DFT results

* Cu2AgPS4 (space group I-42m, no. 121), native copper interstitial (Cu_{i}): r2SCAN with HSE06 band edges (remark: further charges may be stable) zero-phonon line for hole capture in charge state -1 1.85 eV, relaxation energy for hole capture in charge state -1 0.32 eV, mean energy of the phonons coupled to hole capture by a centre of charge -1 27 meV, lower bound to the Huang-Rhys S factor for hole capture at a centre in charge state -1 11.8, ΔEb (classical, nonradiative hole capture, q = -1) 1.81 eV, PL peak position for radiative hole capture by the -1 charge state 1.53 eV
* CuY2Se (space group Cmcm, no. 63): r2SCAN+rVV10 G-modulus 37 GPa, Young's modulus 96 GPa
* Al2Mn3Re3Y2B2 (space group Cm, no. 8), double counting: fixed, kelvin: 600: r2SCAN+DMFT at 600 K with a fixed double counting spectral weight on magnetic ions normalised to the total at the poorer edge of the DMFT energy gap, assigned 0 if there is no gap or a broad band sets it 0.00 %
* Mg2Cd3Se2Te3 (space group Cm), (010) surface, 4.5 Å film: GGA-PBEsol calculated band gap 2.3 eV
* ZrPd2Sb (space group P6_3/mmc, no. 194): r2SCAN meta-GGA interband contribution to ε2 at 3 eV 16, interband contribution to ε2 at 5 eV 8.6
* Ni2Si on top of AlGaAs2(001): r2SCAN meta-GGA interfacial energy 1.56 J m-2
* V2CuAg2BaO8 (space group P-1, no. 2): r2SCAN meta-GGA stiffness coefficient c45 1.0 GPa, stiffness coefficient c46 2.4 GPa, stiffness coefficient c56 5.0 GPa
* Li2PaWO6 (space group P-1): r2SCAN meta-GGA ⟨ωph⟩ 331 cm^-1, ΘD from the first moment of the phonon DOS 634 K, max. phononic bandgap width 20 cm^-1, vibrational energy at 0 K 61.5 meV/atom, specific isochoric heat capacity cv at T = 298 K 0.377 kJ/(kg K)